DFT results

When sternbergite (AgFe2S3) (Cmce) (at 300 K) is calculated with DFT-r2SCAN, the size of cubic forces relative to harmonic forces in per cent for classical thermal motion is 23, the percent of heat-carrying phonon scattering due to four-phonon processes is 22 and the Wigner coherence term as a percentage of total κL is 12.
When Cs1 Se2 Ti1 (C2/c) (-1% biaxial strain in the (100) plane) is calculated with DFT-PBEsol (remark: doubtful: the gap is so narrow that the bands may be inverted), the harmonic average of the effective mass of holes over crystal directions is 2.871 mₑ.
When Ag1 Rh1 Sr2 (P4/mmm) is calculated with DFT-r2SCAN, the Sr 4d PDOS at EF (states/eV/Sr atom) is 0.27, the Rh 4d PDOS at EF (states/eV/Rh atom) is 0.28 and the Ag 4d PDOS at EF (states/eV/Ag atom) is 0.009.
We ran DFT-r2SCAN on Cu4 Ga3 Si1 Y2 (P4̄m2) and found that its unscreened plasma energy of the conduction electrons is 5.62 eV, its smallest eigenvalue of the unscreened plasma frequency tensor is 4.96 eV, its ħω of the lowest plasmon is 14.41 eV, its −Re(ε)/Im(ε) at a wavelength of 633 nm is 0.44, its fraction of incident sunlight absorbed by an opaque specimen is 37 % and its visible light transmittance of a 10 nm film is 31 %.
When Sc4ZrAg (P4/mmm) is calculated with DFT-r2SCAN, the enthalpy of formation is -0.04 eV per atom.
When Sc incorporated on the Hf sublattice (Sc(Hf)) in a sheet of Hf1 S2 Te2 Zr1 (1 in 6) is calculated with DFT-r2SCAN (remark: doubtful), the vacuum work function is 5.48 eV.
We ran DFT-r2SCAN on Co1 Dy1 Ge1 (Pnma) and found that its modulus of rigidity is 65.7 GPa, its E is 160 GPa, its Poisson's coefficient ν is 0.22, its mass density is 9.22 g/cm^3, its bulk modulus is 93.7 GPa and its AU is 0.44.
We ran linear response in r²SCAN on Sc2RhAl (P4/mmm) and found that its EPC constant λ (r2SCAN, SOC-corrected where applicable) is 0.59.
When Hg1 Ti1 (P4/mmm) is calculated with DFT-r2SCAN, the Ti 3d PDOS at EF (states/eV/Ti atom) is 1.10 and the Hg 5d PDOS at EF (states/eV/Hg atom) is 0.035.
We ran r²SCAN+rVV10 on Cl6 Hf1 Te4 (P1̄) and found that its average partial charge on hafnium by Bader partitioning is 2.49 e, its average partial charge on tellurium by Bader partitioning is 0.39 e and its average partial charge on chlorine by Bader partitioning is -0.67 e.
When SrRuF6 (P-1) is calculated with DFT-r2SCAN, the average on-site force constant of Sr is 65 N/m, the average on-site force constant of Ru is 725 N/m and the average on-site force constant of F is 141 N/m.
When As1 Gd2 O2 (I4/mmm) is calculated with DFT-PBEsol, the net magnetic moment μ is 2.79 μ_B/atom.